First-principles data

crystal & symmetry & functional & convex hull distance ΔE$_{hull}$ [meV per atom] & atomisation energy per atom [eV/atom] & total DOS at the Fermi energy [per eV per atom] & Sommerfeld parameter γ from the bare DOS at E$_F$ [mJ/(mol K²)] & density ρ [g/cm^3] & ΔH$_f$ (incl. SOC) [eV/atom] \\
\hline
trigonal NiBi$_2$ & P-3m1 & r2SCAN+rVV10 & 30 & 3.31 & 0.48 & 3.42 & 10.8 & 0.068 \\